DFT results

| crystal | symmetry | case | method | Drude plasma energy at the r2SCAN level, with any correction for the spin-orbit interaction [eV] |
|---|---|---|---|---|
| MoTaN | #129 | - | the bands' velocities (r2SCAN, with PBEsol's spin-orbit correction) | 5.39 |
| D022 Pt3Ta | #139 | spin-orbit: if heavy | the bands' velocities (r2SCAN, with PBEsol's spin-orbit correction) | 4.37 |